Simulation summary

crystal, symmetry, method, result
RhS₂Tl, "R3m, No. 160", BEEF-vdW, "volume of the unit cell (hexagonal axes, Z = 3) 255.4 Å³"
Ag₃Te₄V, "P4̄3m, No. 215", PET-OMat-S (machine-learned potential), unit cell volume (Z = 1) 276.0 Å³